C11H14BrNO3 (P21)
functional: r²SCAN+rVV10
nitrogen 2p occupation number per atom: 3.5
mean energy of the filled nitrogen 2p states measured from the valence band edge: -2.78 eV
bromine 4p occupation number per atom: 5.0
mean energy of the filled bromine 4p states measured from the valence band edge: -1.80 eV

Sr2PtN2 (I4/mmm)
functional: r2SCAN
E above hull: 5 meV atom⁻¹
cohesion energy: 4.53 eV atom⁻¹
D$_{calc}$: 6.93 g/cc
DFT+SOC formation energy: -0.752 eV atom⁻¹

tetragonal CaMnPtGe$_{2}$ (calcium manganese platinum germanide) (I-4m2)
functional: r2SCAN
bulk modulus K: 94 GPa

hexagonal strontia (SrO) (P6$_{3}$/mmc), wurtzite input cell
functional: HSE06
calculated smallest valence-to-conduction band gap at the same k-point: 3.931 eV
experiment: SrO (phase not stated): smallest direct gap 5.79 eV (2 K, at X)